Calculated properties

When orthorhombic CdZn4Te4S (space group Imm2) is calculated with r²SCAN and r²SCAN+rVV10, the highest polar longitudinal frequency is 319 cm-1.
We ran DFT-r2SCAN on tetragonal Zn2SnSiAs4 (space group I-42m) and found that its highest polar longitudinal frequency is 413 cm-1.
We ran r²SCAN and HSE06 on cubic CaGd2O4 (calcium gadolinium oxide) (space group Fd-3m) and found that its highest polar longitudinal frequency is 563 cm-1.
When rhombohedral RbPt2S3 (rubidium platinum sulfide) (space group R-3m) is calculated with DFT-r2SCAN, the highest polar longitudinal frequency is 333 cm-1.
When monoclinic lanthanum disilicate (La2Si2O7) (space group C2/m) is calculated with DFT-r2SCAN, the highest polar longitudinal frequency is 1080 cm-1.
We ran DFT-r2SCAN on zircon-type ScPO4 (space group I41/amd) and found that its highest polar longitudinal frequency is 1203 cm-1.
When monoclinic Cs2CrH4F10 (space group P2_1/c) is calculated with r²SCAN+U and HSE06, the highest polar longitudinal frequency is 3388 cm-1.
When TaVO5 (space group P21/c) is calculated with DFT-r2SCAN, the highest polar longitudinal frequency is 1070 cm-1.
We ran DFT-r2SCAN on rhombohedral MgZrN2 (magnesium zirconium nitride) (space group R-3m) and found that its highest polar longitudinal frequency is 676 cm-1.
When tetragonal silver bismuth tungstate (AgBiW2O8) (space group I-4) is calculated with DFT-r2SCAN, the highest polar longitudinal frequency is 874 cm-1.
We ran r²SCAN+U and HSE06 on monoclinic NiMnO2F2 (space group P2/c) and found that its highest polar longitudinal frequency is 749 cm-1.
We ran DFT-r2SCAN on hexagonal Nd3AgSiS7 (space group P6_3) and found that its highest polar longitudinal frequency is 565 cm-1.
When tetragonal MgAl2SiN4 (space group I-42m) is calculated with DFT-r2SCAN, the highest polar longitudinal frequency is 964 cm-1.
When monoclinic CsSbO2 (space group C2/c) is calculated with DFT-r2SCAN, the highest polar longitudinal frequency is 654 cm-1.
When hexagonal AgBiSeS (space group P6_3mc) is calculated with r²SCAN and r²SCAN+rVV10 (remark: has imaginary modes), the highest polar longitudinal frequency is 301 cm-1.
We ran PBEsol+U on scheelite-type europium(II) molybdate and found that its highest polar longitudinal frequency is 895 cm-1.